DFT results

Q: What does DFT-r2SCAN give for Ti<sub>2</sub>N<sub>2</sub>S (P6<sub>3</sub>/mmc)?
A: The energy above hull is 34 meV/atom, the cohesive energy is 5.99 eV/atom, the states at Fermi level is 0.02 per eV per atom, the unenhanced Sommerfeld coefficient is 0.25 mJ/(mol K²) and the density is 4.30 g/cm³.

Task: estimate the DFT-r2SCAN result for In<sub>2</sub>ZrLa (Pmmm).
Answer: energy above hull 72 meV/atom, cohesive energy 4.09 eV/atom, states at Fermi level 0.58 per eV per atom, unenhanced Sommerfeld coefficient 5.48 mJ/(mol K²) and density 7.35 g/cm³

Q: What does DFT-r2SCAN give for GaZn<sub>2</sub>Rh<sub>4</sub>Ge (P4/mmm)?
A: The energy above hull is 1 meV/atom, the cohesive energy is 4.55 eV/atom, the states at Fermi level is 0.17 per eV per atom, the unenhanced Sommerfeld coefficient is 3.20 mJ/(mol K²) and the density is 10.64 g/cm³.

Task: estimate the DFT-r2SCAN result for Pd5Ge (Cmmm).
Answer: energy above hull 66 meV/atom, cohesive energy 4.31 eV/atom, states at Fermi level 0.53 per eV per atom, unenhanced Sommerfeld coefficient 7.50 mJ/(mol K²) and density 11.29 g/cm³

Q: What does DFT-r2SCAN give for Ga<sub>5</sub>CuIr<sub>6</sub> (Cmmm)?
A: The energy above hull is 0.0 meV/atom, the cohesive energy is 5.47 eV/atom, the states at Fermi level is 0.20 per eV per atom, the unenhanced Sommerfeld coefficient is 5.6 mJ/(mol K²), the density is 15.9 g/cm³ and the formation energy with spin-orbit coupling is -0.369 eV/atom.

Q: What does DFT-r2SCAN give for Pd2Al (Pnma)?
A: The energy above hull is 0.0 meV/atom, the cohesive energy is 4.76 eV/atom, the states at Fermi level is 0.37 per eV per atom, the unenhanced Sommerfeld coefficient is 2.64 mJ/(mol K²) and the density is 9.26 g/cm³.
Measurements on it find a density of 9.339 g/cm³ (X-ray).

Q: What does DFT-r2SCAN give for Pt<sub>2</sub>Ni<sub>3</sub>Co<sub>2</sub> (C2/m)?
A: The energy above hull is 20 meV/atom, the cohesive energy is 5.06 eV/atom, the states at Fermi level is 0.73 per eV per atom, the unenhanced Sommerfeld coefficient is 12.11 mJ/(mol K²), the density is 13.35 g/cm³ and the formation energy with spin-orbit coupling is -0.088 eV/atom.

Task: estimate the DFT-r2SCAN result for NiNb<sub>3</sub>C (Cmcm).
Answer: energy above hull 56 meV/atom, cohesive energy 6.71 eV/atom, states at Fermi level 0.71 per eV per atom, unenhanced Sommerfeld coefficient 8.40 mJ/(mol K²) and density 8.20 g/cm³

Q: What does r2SCAN+rVV10 give for SnZrNa<sub>2</sub>Se<sub>4</sub> (P2/m)?
A: The energy above hull is 32 meV/atom, the cohesive energy is 4.06 eV/atom, the states at Fermi level is 0.08 per eV per atom, the unenhanced Sommerfeld coefficient is 1.52 mJ/(mol K²), the density is 4.85 g/cm³ and the formation energy with spin-orbit coupling is -1.242 eV/atom.

Q: What does DFT-r2SCAN give for AuPd<sub>4</sub>Cr (Pmmm)?
A: The energy above hull is 22 meV/atom, the cohesive energy is 4.01 eV/atom, the states at Fermi level is 1.01 per eV per atom, the unenhanced Sommerfeld coefficient is 14.34 mJ/(mol K²), the density is 12.27 g/cm³ and the formation energy with spin-orbit coupling is -0.126 eV/atom.

Task: estimate the DFT-r2SCAN result for Al<sub>3</sub>Zn<sub>4</sub>La<sub>2</sub>Ge (P-4m2).
Answer: energy above hull 61 meV/atom, cohesive energy 3.31 eV/atom, states at Fermi level 0.29 per eV per atom, unenhanced Sommerfeld coefficient 6.8 mJ/(mol K²) and density 5.78 g/cm³

Task: estimate the DFT-r2SCAN result for Ga<sub>5</sub>Fe<sub>2</sub>Ti<sub>4</sub> (P2/m).
Answer: energy above hull 84 meV/atom, cohesive energy 4.19 eV/atom, states at Fermi level 0.46 per eV per atom, unenhanced Sommerfeld coefficient 12.0 mJ/(mol K²) and density 6.52 g/cm³